Calculated properties

Formula & Symmetry & System & Theory & Remark & Result \\
\hline
Ca$_{2}$MnPt$_{4}$Si$_{3}$ & P-4m2 & - & DFT-r2SCAN & - & (ρλ)_max (worst transport axis) 91.0 ×10⁻¹⁶ Ω m² \\
Ti$_{4}$NiRh$_{3}$ & P4/mmm & - & DFT-r2SCAN & - & (ρλ)_max (worst transport axis) 8.06 ×10⁻¹⁶ Ω m² \\
RbMgPuSe$_{3}$ & Cmcm & - & r2SCAN+rVV10 & - & number of electrons in occupied 4p states per Rb atom 6.0; VBM-referenced center of mass of the occupied Rb 4p partial DOS -11.09 eV; number of electrons in occupied 6d states per Pu atom 2.1; number of electrons in occupied 5f states per Pu atom 5.3; VBM-referenced center of mass of the occupied Pu 5f partial DOS -0.53 eV; number of electrons in occupied 4p states per Se atom 4.9 \\
Ti$_{5}$GeSb$_{3}$ & P6$_{3}$/mcm & - & DFT-r2SCAN & - & absorptive part of the interband relative permittivity at 0.5 eV 68; absorptive part of the interband relative permittivity at 0.75 eV 57; absorptive part of the interband relative permittivity at 1 eV 46; absorptive part of the interband relative permittivity at 1.25 eV 30; absorptive part of the interband relative permittivity at 1.5 eV 21; absorptive part of the interband relative permittivity at 2 eV 16 \\
ordered Mg$_{0.5}$Zn$_{0.5}$O & P3m1 & lithium-for-zinc substitution (LiZn) & DD-RSH-CAM & further charges may be stable & acceptor level (−1/0) above E$_{v}$ 1.96 eV; acceptor level (−1/0) below E$_{c}$ 3.47 eV \\
PbBiVO$_{5}$ & P-1 & - & DFT-r2SCAN & - & electron density-of-states effective mass 9.9 m₀; effective conduction band density of states (300 K) 7.8e+20 cm^-3; energy difference between the first and second conduction bands 0.07 eV; hole eff. mass 2.3 m₀; valence band DOS mass 2.3 m₀; N$_{v}$ at 300 K 9e+19 cm^-3 \\
SrCu(CO$_{3}$)$_{2}$ & P-1 & - & r2SCAN shifted to the HSE06 gap & - & direct absorption onset at α = 1 μm⁻¹ 4.21 eV; calculated E$_{onset}$ − E$_{g}$ 0.34 eV; direct absorption onset at α = 10 μm⁻¹ 4.60 eV; absorption coefficient at 589 nm from direct transitions 0.00 per μm; ideal solar cell efficiency for a 0.5 μm thick absorber with direct absorption only 0.0 % \\
AgHg2AlS4 & I-42m & - & PET-MAD-S 1.6 (machine-learned potential) & without LO-TO splitting & top zone-centre optical mode 424 cm-1 \\
C$_{18}$H$_{12}$BrN$_{3}$O$_{3}$ & P-1 & - & DD-PBE0+SOC & - & calculated electronic band gap 4.25 eV \\
KRuBi2O6 & R3 & - & DFT-HSE06 & - & largest local spin magnetic moment μ$_{spin}$ 2.052 μB \\
ordered W$_{0.5}$Mo$_{1.5}$N$_{3}$ & Cmcm & - & DFT-r2SCAN & - & mass density 8.61 g cm⁻³; decomposition energy ΔE$_{d}$ (compound minus competing phases) 25 meV per atom; atomization energy per atom 5.87 eV per atom; D(E$_{F}$) 0.05 per eV per atom \\
SrB$_{5}$O$_{7}$F$_{3}$ & Cmc2$_{1}$ & at 600 K & DFT-r2SCAN & - & v$_{median}$ of heat-carrying phonons 2.1 km/s \\
HfPd$_{7}$Sb$_{2}$ & I4/mmm & - & DFT-r2SCAN & - & absorptive part of the interband relative permittivity at 0.5 eV 32; absorptive part of the interband relative permittivity at 0.75 eV 38; absorptive part of the interband relative permittivity at 1 eV 48; absorptive part of the interband relative permittivity at 1.25 eV 27; absorptive part of the interband relative permittivity at 1.5 eV 22; absorptive part of the interband relative permittivity at 2 eV 31 \\
Bi2InO6 & P321 & - & DFT-r2SCAN & - & mean atomic volume 13.7 Å3/atom \\
Rb$_{4}$AgPu$_{3}$S$_{8}$ & R-3m & - & r2SCAN+rVV10 & - & mean atomic volume 27.3 Å3/atom \\
In$_{4}$Sn$_{3}$O$_{12}$ & P1 & - & DFT-r2SCAN & - & specific heat at constant volume at 298 K 0.364 J/g·K \\
Ca$_{6}$Se$_{3}$S$_{2}$ & C2/m & - & MS0 & - & E$_{f}$ -2.00 eV per atom \\
wolframite-type gallium tantalate & - & cobalt-for-gallium substitution (CoGa), 1 in 4 & DFT-r2SCAN & - & unit cell dimension a 4.566 Å; b-axis lattice constant 5.538 Å; unit cell dimension c 4.958 Å; avg. dopant–NN distance (6 neighbors) 1.931 Å; atomic volume change ΔΩ/Ω$_{0}$ -1.447 % \\
ordered Hf$_{0.75}$Ti$_{0.25}$Zn & P4/mmm & - & DFT-r2SCAN & - & average QTAIM atomic volume of Hf 16.6 Å³; average QTAIM atomic volume of Ti 12.3 Å³; average QTAIM atomic volume of Zn 18.5 Å³ \\
NiGeF$_{6}$ & P-31c & at 600 K & r2SCAN+U & - & lattice thermal conductivity 4.3 W/m-K; isotopically pure κ$_{ph}$ 4.3 W/m-K; lattice thermal conductivity at a grain size of 100 nm 3.5 W/m-K; lattice contribution to the thermal diffusivity 1.2 mm²/s; isochoric heat capacity per unit volume 3.50 MJ/(m³ K); heat-capacity-weighted relative anharmonic linewidth (% of phonon frequency) 4.1 \\
Ti2FeNi9 & P4/mmm & - & PBEsol+DMFT & - & largest paramagnetic-state d-shell local moment at long times 2.680 μB; maximum equal-time d-shell moment 2.849 μB \\
Co$_{3}$Al$_{2}$Si$_{3}$O$_{12}$ garnet & - & - & BEEF-vdW & - & Co spin moment 2.58 μB \\
SrFe$_{4}$Sn$_{6}$ & Fmm2 & - & DFT-r2SCAN & - & DOS at E$_{F}$ with SOC 0.42 per eV per atom \\
tetragonal MoO$_{2}$(100)/L-Mg$_{2}$NF(100) interface & - & - & r2SCAN+rVV10 with HSE06 band edges & this method failed a lab check: a barrier's change between two metals on one substrate & n-type Schottky barrier 2.28 eV; p-type Schottky barrier 1.39 eV \\